Calculated properties

Calculations on SnBSe₃ (P1) with r2SCAN and r2SCAN+rVV10 yield an ε(0) of 18.4.
Calculations on FrBiS₂ (R-3m) with r2SCAN+rVV10 shifted to the HSE06 gap yield a n_⊥c (λ = 589 nm) of 3.15 and a refractive index for 589 nm light polarised parallel to the c-axis of 2.86.
With r2SCAN+rVV10, we obtain for AgTeSe3 (C2/m) a 44 component of the elastic stiffness tensor in Voigt notation of 1.9 GPa, a 55 component of the elastic stiffness tensor in Voigt notation of 27.6 GPa, a 66 component of the elastic stiffness tensor in Voigt notation of 2.9 GPa, a 15 component of the elastic stiffness tensor in Voigt notation of -7.0 GPa, a 25 component of the elastic stiffness tensor in Voigt notation of -1.5 GPa and a 35 component of the elastic stiffness tensor in Voigt notation of 10.0 GPa.
With r2SCAN+SOC, we obtain for holes in lead(II) zirconate (PbZrO₃) (Cm) a thermoelectric power at 300 K and a carrier density of 1e+18 cm⁻³ of 504 μV K⁻¹, a thermoelectric power at 300 K and a carrier density of 1e+19 cm⁻³ of 312 μV K⁻¹, a thermoelectric power at 300 K and a carrier density of 1e+20 cm⁻³ of 156 μV K⁻¹ and a thermoelectric power at 300 K and a carrier density of 1e+21 cm⁻³ of 63 μV K⁻¹.